First-principles data

At the HSE06 level, Ni$_{4}$GaAlSn$_{2}$ in Pmmm (remark: without LO-TO splitting) shows an ω$_{max}$(Γ) of 283 cm⁻¹. According to PET-MAD-S 1.6 (machine-learned potential), SnSiAs$_{2}$ in I-42d (remark: without LO-TO splitting) has an ω$_{max}$(Γ) of 394 cm⁻¹. At the PBEsol level, Mn2B in I4/mcm (-1% biaxial strain in the (100) plane) (remark: without LO-TO splitting) shows an ω$_{max}$(Γ) of 651 cm⁻¹. At the PET-OMat-S (machine-learned potential) level, VTi2SiC4 in P3m1 (-1.5% uniaxial strain along [11-20], other dimensions held) (remark: without LO-TO splitting) shows an ω$_{max}$(Γ) of 764 cm⁻¹. At the r2SCAN level, La$_{3}$O$_{3}$S in R-3 (remark: without LO-TO splitting) shows an ω$_{max}$(Γ) of 443 cm⁻¹. At the r2SCAN level, GaPS2Se2 in C2 (remark: without LO-TO splitting) shows an ω$_{max}$(Γ) of 531 cm⁻¹. At the MACE-MPA-0 (machine-learned potential) level, Al$_{4}$N$_{3}$P in P3m1 (remark: without LO-TO splitting) shows an ω$_{max}$(Γ) of 747 cm⁻¹. At the SevenNet-0 (machine-learned potential) level, MgSnF$_{6}$ in C2/m (remark: without LO-TO splitting) shows an ω$_{max}$(Γ) of 613 cm⁻¹. According to r2SCAN, ZrN in P-62m ((0001) plane strained biaxially by +1.2%) (remark: without LO-TO splitting) has an ω$_{max}$(Γ) of 659 cm⁻¹. According to r2SCAN, SrPdO$_{3}$ in Cmcm (remark: without LO-TO splitting) has an ω$_{max}$(Γ) of 591 cm⁻¹. According to SevenNet-0 (machine-learned potential), Hf$_{2}$Nb$_{3}$WN$_{6}$ in Amm2 (remark: without LO-TO splitting) has an ω$_{max}$(Γ) of 579 cm⁻¹. According to PET-MAD-S 1.6 (machine-learned potential), Sc3InGa2Al4P10 in C2 (remark: without LO-TO splitting) has an ω$_{max}$(Γ) of 465 cm⁻¹.